First-principles data

[DFT-r2SCAN] NdN (neodymium nitride) in P63mc, hexagonal: unit-cell volume (4 atoms) = 80.00 Å³, volume per atom = 20.00 Å³
[DFT-r2SCAN] CoGe2 (cobalt digermanide) in I4/mcm, tetragonal: cell volume V = 164.4 Å³, number of formula units Z = 4
[DFT-r2SCAN] LaPdBi2 in P4/nmm: volume of the unit cell (Z = 2) = 220.9 Å³, volume per atom = 27.61 Å³
[r²SCAN+rVV10] Lu(HSeO3)(SeO3)·2H2O in P212121: unit cell volume = 695.7 Å³, number of atoms in the cell = 64, volume per atom = 10.87 Å³
[DFT-r2SCAN] Sr3Ca3PbS8 in R-3m: cell volume (hexagonal axes) = 1199 Å³, number of atoms in the cell = 45, volume per atom = 26.64 Å³
[DFT-r2SCAN] Bi2NiPd8Pt in C2/m, monoclinic: unit cell volume (Z = 2) = 385.9 Å³
[PET-OMat-S (machine-learned potential)] AlPd3 in Pm-3m, cubic: conventional cell volume (4 atoms) = 59.47 Å³, volume per atom = 14.87 Å³
[r²SCAN+rVV10] RhS4Se2V2 in P3m1, trigonal: cell volume V = 171.2 Å³, number of formula units Z = 1, volume per atom = 19.02 Å³
[r²SCAN+rVV10] Cu2PuRb2Te4 in C2/m, monoclinic: cell volume V (18 atoms) = 560.7 Å³, volume per atom = 31.15 Å³
[r²SCAN+rVV10] CuNb2Se6 in C2/m, monoclinic: unit-cell volume = 398.6 Å³, number of formula units Z = 2
[DFT-PBEsol] ε-dititanium nitride in P42/mnm, tetragonal: unit cell volume = 72.18 Å³, number of atoms in the cell = 6
[PW91] rhombohedral GeSe in R3m: unit cell volume (hexagonal axes) = 142.0 Å³, number of formula units Z = 3
[PET-OMat-S (machine-learned potential)] ordered RbAuSe0.5Te0.25S0.25 in Imm2, orthorhombic: conventional cell volume = 874.5 Å³, number of atoms in the cell = 24
[PET-OMat-S (machine-learned potential)] Li6MnO4 in P63mc, hexagonal: volume of the unit cell (22 atoms) = 214.2 Å³
[r²SCAN+rVV10] Al3SbTe3 in Pna21, orthorhombic: volume of the unit cell (Z = 4) = 876.4 Å³, volume per atom = 31.30 Å³
[DFT-r2SCAN] Co9GaTa2 in P-3m1, trigonal: unit cell volume = 140.8 Å³, number of formula units Z = 1